Calculated properties

Ca4 La1 Sr2 (P3m1) | DFT-r2SCAN | states at the Fermi level 0.52 per eV per atom
As2 O1 S2 (P1) | r²SCAN with spin–orbit coupling | r2SCAN gap with the coupling 1.27 eV
Ca1 La3 O12 Ti4 (Pm) | r²SCAN+U | mean Bader basin volume (Ca) 11.9 Å³ | mean Bader basin volume (La) 17.4 Å³ | mean Bader basin volume (Ti) 7.4 Å³ | mean Bader basin volume (O) 12.6 Å³
Al2 Pt1 Sr1(0 0 1) surface (Cmcm), outermost layer Al, subsurface SrPt | DFT-r2SCAN | work function 3.78 eV